Task: estimate the r2SCAN+rVV10 result for monoclinic AgSeCl4 (No. 15).
Answer: effective mass of holes at 3° to the ab-plane normal 0.52 m_e and hole eff. mass (3° from a) 2.5 m_e

Q: What does r²SCAN give for Ca2YBiO6 (R3)?
A: The in-plane (ab) hole effective mass is 7.1 m_e and the c-axis hole mass m_h,c is 8.0 m_e.

Q: What does r²SCAN give for LaTaO4 (P2/c)?
A: The hole eff. mass (34° from a) is 1.3 m_e, the effective mass of holes in the b direction is 2.8 m_e and the effective mass of holes at 34° to the ab-plane normal is 3.3 m_e.

Task: estimate the r²SCAN result for orthorhombic YSc2N3 (No. 71).
Answer: effective mass of holes in the b direction 0.32 m_e, hole effective mass along a 0.59 m_e and c-axis hole mass m_h,c 0.62 m_e

Q: What does r2SCAN+rVV10 give for triclinic C3H7N5O6 (No. 2)?
A: The hole mass along an axis tilted 13° from [101] is 5.2 m_e, the hole eff. mass (24° from a) is 9.1 m_e and the hole effective mass m_h* at 9° from the b* axis is 21 m_e.

Task: estimate the r2SCAN+rVV10 result for monoclinic C12H12B2F4N4O (No. 4).
Answer: effective mass of holes in the b direction 3.0 m_e and hole eff. mass (2° from a) 9.9 m_e

Task: estimate the r²SCAN result for monoclinic Na3Sc2TiS6 (No. 12).
Answer: effective mass of holes in the b direction 27 m_e, effective mass of holes at 3° to the ab-plane normal 31 m_e and hole eff. mass (3° from a) 35 m_e

Q: What does r2SCAN+U+rVV10 give for trigonal TlNiRuCl6 (No. 149)?
A: The in-plane (ab) hole effective mass is 9.4 m_e and the c-axis hole mass m_h,c is 9.7 m_e.

Task: estimate the r2SCAN+rVV10 result for monoclinic C16H12CdN6S4 (No. 14).
Answer: hole eff. mass (2° from a) 2.0 m_e, effective mass of holes at 2° to the ab-plane normal 2.8 m_e and effective mass of holes in the b direction 3.6 m_e

Task: estimate the r²SCAN result for triclinic Nb2MoO8 (No. 1).
Answer: effective mass of holes in the b direction 1.1 m_e, hole effective mass along a 2.9 m_e and m_h* (⊥ ab plane) 28 m_e

Q: What does r²SCAN give for Li2BaTiS4 (I-42m)?
A: The in-plane (ab) hole effective mass is 1.1 m_e and the c-axis hole mass m_h,c is 0.93 m_e.

Q: What does r²SCAN give for KGa(SeO3)2 (Pnma)?
A: The hole effective mass along a is 2.3 m_e, the c-axis hole mass m_h,c is 3.0 m_e and the effective mass of holes in the b direction is 12 m_e.

Task: estimate the r²SCAN result for monoclinic PdAs2 (No. 15).
Answer: effective mass of holes in the b direction 0.25 m_e, effective mass of holes at 16° to the ab-plane normal 0.34 m_e and hole eff. mass (16° from a) 1.2 m_e

Q: What does r2SCAN+rVV10 give for orthorhombic Cs4V2O3S4 (No. 62)?
A: The c-axis hole mass m_h,c is 1.1 m_e, the hole effective mass along a is 3.0 m_e and the effective mass of holes in the b direction is 6.1 m_e.

Q: What does r2SCAN+rVV10 give for Li2NpSnBr8 (P-1)?
A: The hole effective mass at 5° from the c axis is 0.51 m_e, the hole mass along an axis tilted 12° from [1−10] is 2.3 m_e and the hole mass along an axis tilted 8° from [110] is 10 m_e.

Task: estimate the r²SCAN result for orthorhombic BaPrSn2S6 (No. 26).
Answer: hole effective mass along a 3.1 m_e, c-axis hole mass m_h,c 4.3 m_e and effective mass of holes in the b direction 31 m_e

Q: What does r²SCAN give for monoclinic Ca5MgS6 (No. 12)?
A: The m_h* along [101] is 0.95 m_e, the effective mass of holes in the b direction is 0.96 m_e and the m_h* along [10−1] is 0.99 m_e.

Task: estimate the r2SCAN+U result for monoclinic Mn2V2O7 (No. 14).
Answer: m_h* (⊥ ab plane) 5.0 m_e, effective mass of holes in the b direction 5.5 m_e and hole effective mass along a 36 m_e

Q: What does r2SCAN+rVV10 give for monoclinic AuCl3 (No. 14)?
A: The effective mass of holes in the b direction is 2.6 m_e, the hole mass along an axis tilted 3° from [101] is 2.8 m_e and the hole mass along an axis tilted 5° from [10−1] is 7.6 m_e.

Q: What does r2SCAN+rVV10 give for triclinic C29H35NO6 (No. 1)?
A: The hole effective mass at 9° from the c axis is 37 m_e.

Task: estimate the r2SCAN+rVV10 result for orthorhombic KPbBr3 (No. 63).
Answer: c-axis hole mass m_h,c 0.59 m_e, effective mass of holes in the b direction 0.99 m_e and hole effective mass along a 1.0 m_e

Task: estimate the r2SCAN+U result for monoclinic GdVO3 (No. 7).
Answer: hole eff. mass (4° from a) 1.8 m_e, effective mass of holes at 4° to the ab-plane normal 4.4 m_e and effective mass of holes in the b direction 15 m_e

Task: estimate the r2SCAN+rVV10 result for monoclinic CsAcSnS3 (No. 11).
Answer: effective mass of holes in the b direction 0.40 m_e and effective mass of holes at 17° to the ab-plane normal 13 m_e

Q: What does r²SCAN give for monoclinic Rb3K2AgF6 (No. 12)?
A: The m_h* along [10−1] is 11 m_e.